tetragonal Ag2ZnGeTe4 in I-4, tetragonal, temperature: 600, bands: hse06, carriers: electrons, doping: 19 by perturbation theory (r²SCAN) -> high-frequency dielectric constant used as input to AMSET 11.8
orthorhombic Sb2TeSe2 in Pnma, orthorhombic, temperature: 600, bands: hse06, carriers: electrons, doping: 19 by perturbation theory (r²SCAN) -> high-frequency dielectric constant used as input to AMSET 19.4
ZnGa2GeN4 in I-42m by perturbation theory (r²SCAN) -> high-frequency dielectric constant used as input to AMSET 5.6
monoclinic Cd4Sb3As in P21, monoclinic, temperature: 600, bands: hse06, carriers: electrons, doping: 19 by perturbation theory (r²SCAN) -> high-frequency dielectric constant used as input to AMSET 20.2